Computed values

At the DFT-HSE06 level, a Ti-on-In substitution in amorphous In40O60 (site-to-site average) (remark: this method missed its lab check; a learned potential made the glass; only 1 of 6 sites gave a value) shows an unrelaxed charge transition level from E_VBM, 0 → +1 in the 0 geometry of 1.86 eV and a vertical transition level (0 → +1), depth below the conduction band minimum of 0.23 eV.
According to DFT-HSE06, C on O's site in amorphous HfO2 (mean over sites) (remark: this method missed its lab check; a learned potential made the glass; only 2 of 6 sites gave a value) has an unrelaxed charge transition level from E_VBM, 0 → -1 in the 0 geometry of 4.77 eV and a vertical transition level (0 → -1), depth below the conduction band minimum of 0.82 eV.
At the DFT-HSE06 level, P on Al's site in amorphous HfAl2O5 (mean over sites) (remark: this method missed its lab check; a learned potential made the glass) shows an unrelaxed charge transition level from E_VBM, +1 → +2 in the +1 geometry of 1.19 eV, a vertical transition level (+1 → +2), depth below the conduction band minimum of 4.58 eV, an unrelaxed charge transition level from E_VBM, +1 → 0 in the +1 geometry of 5.08 eV, a vertical transition level (+1 → 0), depth below the conduction band minimum of 0.68 eV, an unrelaxed charge transition level from E_VBM, 0 → +1 in the 0 geometry of 0.33 eV and a vertical transition level (0 → +1), depth below the conduction band minimum of 5.40 eV.